Simulation summary

We ran r2SCAN+rVV10 on Al (001) on top of TaN-ended TaN (101̄1) (tungsten carbide structure) (remark: this method failed its lab check) and found that its work of separation is 3.22 J m⁻², its work of adhesion (lesser of the work of separation and twice the metal surface energy) is 2.39 J m⁻² and its contact angle θ is 0 degrees.
When F-43m CuCl(110) on R-3c Ba3W2O9(11-23) is calculated with r2SCAN+rVV10, the work of separation is 0.432 J m⁻², the shortest nearest-neighbour distance across the interface is 1.86 Å and the dipole potential step across the interface is 1.39 eV.
We ran r2SCAN+rVV10 on Ga (010) on top of CoSi₂ (110) (fluorite structure) and found that its work of separation is 2.48 J m⁻², its work of adhesion (lesser of the work of separation and twice the metal surface energy) is 2.48 J m⁻², its contact angle θ is 29 degrees and its interface spacing is 2.03 Å.
We ran r2SCAN+rVV10 on GaP (110) (F4̄3m) on AlInP₂ (100) (P4̄m2) [zincblende (110)], fit 3 and found that its work of separation is 1.25 J m⁻², its smallest atom-to-atom distance between the two slabs is 2.23 Å and its potential energy step across the interfacial dipole layer is 0.09 eV.